Calculations on Au3Cu2Sn [R32] with DFT (PBEsol) yield a lowest optical phonon at the zone centre (negative if imaginary) of 16.77 cm⁻¹.
With PET-OMat-S (machine-learned potential), we obtain for Sc2InYN4 [Cmmm] a lowest optical phonon at the zone centre (negative if imaginary) of 112.7 cm⁻¹.
Calculations on Al [P6/mmm] with DFT (PBEsol) yield a lowest optical phonon at the zone centre (negative if imaginary) of -78.87 cm⁻¹.
Calculations on Rh3PtGa2 [P-3m1] (at the lattice parameters of Rh3NiGa2) with hybrid DFT (HSE06) yield a lowest optical phonon at the zone centre (negative if imaginary) of 115.2 cm⁻¹.
Calculations on Zr2S3Te [Pmn21] with rVV10 yield a lowest optical phonon at the zone centre (negative if imaginary) of 16.27 cm⁻¹.
Calculations on GaCl3 [P-1] (at p = 1.5 GPa) with HSE06+D3 yield a lowest optical phonon at the zone centre (negative if imaginary) of 47.64 cm⁻¹.
Calculations on CaBr3 [P-1] with DFT (r2SCAN) yield a lowest optical phonon at the zone centre (negative if imaginary) of 39.04 cm⁻¹, a mean electronic relative permittivity of 3.855 and a long-wavelength refractive index (mean over directions) of 1.963.
With DFT (PBEsol), we obtain for RbZnAs [P4/nmm] a lowest optical phonon at the zone centre (negative if imaginary) of 54.12 cm⁻¹.
Calculations on In2Ga2PSb3 [Cm] with SevenNet-l3i5 (machine-learned potential) yield a lowest optical phonon at the zone centre (negative if imaginary) of 40.21 cm⁻¹.
With DFT (r2SCAN), we obtain for Al4P2AsSb [R3m] (+3% biaxial strain in the (0001) plane) a lowest optical phonon at the zone centre (negative if imaginary) of 57.78 cm⁻¹, a mean lattice thermal conductivity at 300 K of 27.11 W/(m K), a lattice thermal conductivity across the c axis at 300 K of 34.22 W/(m K) and a mean lattice thermal conductivity at 300 K with a single isotope of each element of 27.35 W/(m K).
With PET-MAD-S 1.6 (machine-learned potential), we obtain for Cd4S3Te [Cm] a lowest optical phonon at the zone centre (negative if imaginary) of 29.70 cm⁻¹.
Calculations on Sc2ZnGeO6 [R3] (shear strain of +5.4% between the [11-20] and [1-100] directions) with DFT (r2SCAN) yield a lowest optical phonon at the zone centre (negative if imaginary) of 107.8 cm⁻¹, a mean electronic relative permittivity of 4.289 and a long-wavelength refractive index (mean over directions) of 2.071.
Calculations on CaPtSiGe2 [I4mm] (ε_biax = -1.2% in the (110) plane) with PET-OMat-S (machine-learned potential) yield a lowest optical phonon at the zone centre (negative if imaginary) of 93.62 cm⁻¹.
Calculations on WIrGe [F-43m] with PET-MAD-S 1.6 (machine-learned potential) yield a lowest optical phonon at the zone centre (negative if imaginary) of 166.6 cm⁻¹.
With DFT (r2SCAN), we obtain for Ta2CrIr [P4/mmm] (ε_biax = -2.4% in the (001) plane) a lowest optical phonon at the zone centre (negative if imaginary) of 111.1 cm⁻¹.
With rVV10, we obtain for C5H5NO3 [Pnma] (at p = 2 GPa) a lowest optical phonon at the zone centre (negative if imaginary) of -39.07 cm⁻¹.